First-principles data

ZnNi₃Mg₂ (P6₃/mmc, no. 194) was studied in r2SCAN meta-GGA, where its magnetic moment equals 0.00 μB per formula unit.
Within r2SCAN+rVV10, C4H4CuN2O4Re (P21/c) is found to have a total spin moment of 0.00 μB per formula unit.
Within vdW-DF-cx, CuI (P3m1) is found to have a M_tot of 0.00 μB per formula unit.
Within DFT (PBE), LaAg2Si2 (I4/mmm) is found to have a total spin moment of 0.00 μB per formula unit.
LiCrSe2 (Fd-3m) was studied in r2SCAN meta-GGA, where its magnetic moment per formula unit equals 3.0 μB.
Zn₂KPo₂ (P2/c, no. 13) was studied in r2SCAN meta-GGA, where its net magnetic moment per f.u. equals 0.00 μB.
BaSi2 (P63/mmc) was studied in r2SCAN meta-GGA, where its net magnetic moment per f.u. equals 0.00 μB.
Within r2SCAN+U, LaMn2AsF4 (P3m1) is found to have a total spin moment of 0.00 μB per formula unit.